FrAuBr3 [I4/mmm] was studied in r2SCAN+rVV10, where its unit cell volume equals 676.8 Å³, its number of formula units Z equals 4 and its volume per atom equals 33.84 Å³.
SrMnSn [P4/nmm] was studied in r2SCAN+rVV10, where its volume of the conventional unit cell (Z = 2) equals 165.7 Å³.
Cu2InO4 [I41/a] was studied in r2SCAN, where its unit cell volume equals 288.7 Å³, its number of atoms in the cell equals 28 and its volume per atom equals 10.31 Å³.
Within PET-OMAD-S (machine-learned potential), GeSi3O8 [C2] is found to have a conventional cell volume of 353.5 Å³, a number of formula units Z of 2 and a volume per atom of 14.73 Å³.
Sr2AgIn3Al4 [P-4m2] was studied in r2SCAN, where its unit cell volume equals 242.3 Å³ and its number of formula units Z equals 1.
BaPdIn4 [Cmcm] was studied in r2SCAN, where its unit cell volume (24 atoms) equals 625.7 Å³.
Within r2SCAN, Co2Cr3O8 [R-3m] is found to have a conventional cell volume (hexagonal axes, Z = 3) of 404.8 Å³.
Within PBEsol, InBSb2 [R3m] is found to have a unit cell volume (hexagonal axes) of 306.8 Å³, a number of formula units Z of 3 and a volume per atom of 25.57 Å³.
Within vdW-DF3-opt2, LaNi12B6 [Cmc21] is found to have a unit cell volume of 777.5 Å³ and a number of atoms in the cell of 76.
Within PET-OMat-S (machine-learned potential), NaSb [Fm-3m] is found to have a volume of the conventional unit cell of 248.2 Å³ and a number of atoms in the cell of 8.
Rb2AuCl [R-3m] was studied in BLYP, where its conventional cell volume (hexagonal axes) equals 526.0 Å³, its number of formula units Z equals 3 and its volume per atom equals 43.83 Å³.
Within r2SCAN, CaMg2La [Fm-3m] is found to have a conventional cell volume of 502.1 Å³, a number of formula units Z of 4 and a volume per atom of 31.38 Å³.
Within PBE, ZrB6 [Pm-3m] is found to have a cell volume (Z = 1) of 66.50 Å³.
Within r2SCAN, CoPt2 [I4_1/amd] is found to have a unit cell volume of 340.2 Å³, a number of atoms in the cell of 24 and a volume per atom of 14.18 Å³.
Within r2SCAN, VB [Pnma] is found to have a volume of the unit cell of 72.13 Å³ and a number of formula units Z of 4.
Be2Sn2P3Sb [C2] was studied in vdW-DF2, where its volume of the unit cell equals 376.4 Å³ and its number of formula units Z equals 2.
Within r2SCANh, Hf5ZrN5 [C2/m] is found to have a unit cell volume (Z = 2) of 278.5 Å³ and a volume per atom of 12.66 Å³.
Within r2SCAN, Ac2BiTe [Pmmn] is found to have a volume of the unit cell (8 atoms) of 315.4 Å³ and a volume per atom of 39.43 Å³.
Eu2GdO2Cl3 [C2/m] was studied in PBE, where its volume of the unit cell equals 735.4 Å³, its number of atoms in the cell equals 32 and its volume per atom equals 22.98 Å³.
Within r2SCAN+D4, ZrGeSb [P4/nmm] is found to have a unit cell volume of 125.9 Å³, a number of atoms in the cell of 6 and a volume per atom of 20.99 Å³.
Within PBE, Ti4AgCu3 [Amm2] is found to have a volume of the unit cell of 242.3 Å³ and a number of atoms in the cell of 16.
Within PBEsol, TaNi6Ge [P4/mmm] is found to have a unit cell volume (Z = 1) of 91.60 Å³ and a volume per atom of 11.45 Å³.
Within r2SCAN, NiSn [P6_3/mmc] is found to have a volume of the conventional unit cell of 68.00 Å³, a number of atoms in the cell of 4 and a volume per atom of 17.00 Å³.
Within AM05, magnesium metagermanate ilmenite is found to have a conventional cell volume (hexagonal axes, Z = 6) of 301.8 Å³.